First-principles data

Formula & Space group & Method & Result \\
\hline
Al2Tl2SSe3 & P3m1 & PET-OMAD-S (machine-learned potential) & cell volume 178.4 Å³; number of formula units Z 1 \\
Ga2Al2As3Bi & Pm, no. 6 & DFT (PBE) & cell volume 208.3 Å³; number of atoms in the cell 8 \\